- CdI2-type SnSe2, selenium self-interstitial: r2SCAN+rVV10 with HSE06 band edges zero-phonon line for hole capture in charge state +1 0.81 eV, relaxation energy for hole capture in charge state +1 0.86 eV
- Ca3SbBO3 in P6_3/mmc, #194, calcium vacancy, 4f (1/3, 2/3, z) with z = 0.61: r2SCAN with HSE06 band edges (remark: further charges may be stable) 0–0 transition energy for electron capture starting from charge state -1 1.77 eV, relaxation energy for electron capture in charge state -1 0.51 eV, average phonon energy for electron capture in charge state -1 52 meV, lower limit of the Huang-Rhys parameter for electron capture at q = -1 9.8, classical electron capture barrier ΔEb (initial charge -1) 0.79 eV, free-to-bound emission peak (radiative electron capture, initial q = -1) 1.27 eV
- Ga2S3 in Imm2, #44, chromium at the gallium position: r2SCAN with HSE06 band edges zero-phonon line for hole capture in charge state -1 1.36 eV, relaxation energy for hole capture in charge state -1 0.36 eV, average phonon energy for hole capture in charge state -1 34 meV, lower-bound Huang-Rhys factor for capture of a hole by the defect with charge -1 10.6, classical barrier height Eb for nonradiative h⁺ capture at q = -1 0.68 eV, emission peak energy for radiative hole capture in charge state -1 1.00 eV
- rhombohedral BaTiO3, iron in an interstitial position: r2SCAN with HSE06 band edges zero-phonon line for hole capture in charge state +2 2.49 eV, relaxation energy for hole capture in charge state +2 0.98 eV, average phonon energy for hole capture in charge state +2 67 meV, lower-bound Huang-Rhys factor for capture of a hole by the defect with charge +2 14.7, emission peak energy for radiative hole capture in charge state +2 1.51 eV
- ScSbTe3 in Pnma, Te on Sb's site: r2SCAN+rVV10 with HSE06 band edges 0–0 transition energy for electron capture starting from charge state +1 0.62 eV, relaxation energy for electron capture in charge state +1 0.32 eV, average phonon energy for electron capture in charge state +1 10 meV, lower limit of the Huang-Rhys parameter for electron capture at q = +1 33.2, classical electron capture barrier ΔEb (initial charge +1) 0.07 eV
- Si2(CN2)N2 in Aea2, #41, zirconium at the carbon position: DD-RSH-CAM 0–0 transition energy for electron capture starting from charge state +1 4.57 eV, relaxation energy for electron capture in charge state +1 1.28 eV, free-to-bound emission peak (radiative electron capture, initial q = +1) 3.29 eV, emission linewidth at 300 K for electron capture by the +1 charge state 0.76 eV
- InAlSb2 in P-4m2, Si on Al's site: r2SCAN+rVV10 with HSE06 band edges zero-phonon line for hole capture in charge state 0 1.05 eV, relaxation energy for hole capture in charge state 0 0.11 eV, average phonon energy for hole capture in charge state 0 24 meV, lower-bound Huang-Rhys factor for capture of a hole by the defect with charge 0 4.8, classical barrier height Eb for nonradiative h⁺ capture at q = 0 1.94 eV, emission peak energy for radiative hole capture in charge state 0 0.93 eV
- Ba5Si2N6 in P2_12_12_1, #19, barium vacancy, site 4a: 0.17 0.74 0.23: r2SCAN with HSE06 band edges 0–0 transition energy for electron capture starting from charge state -1 1.54 eV, relaxation energy for electron capture in charge state -1 0.55 eV, average phonon energy for electron capture in charge state -1 57 meV, free-to-bound emission peak (radiative electron capture, initial q = -1) 0.99 eV